With r²SCAN+rVV10, we obtain for ordered CdSe0.5S0.5 (P-4m2) (T = 300 K) a cubic forces at classical thermal displacements percent of harmonic of 24, a four phonon percent of heat carrying phonons scattering of 41 and a tunnelling percent of conductivity of 1.
With DFT (r2SCAN), we obtain for CdHPO3 (R-3) (T = 300 K) a cubic forces at classical thermal displacements percent of harmonic of 15, a four phonon percent of heat carrying phonons scattering of 14 and a tunnelling percent of conductivity of 19.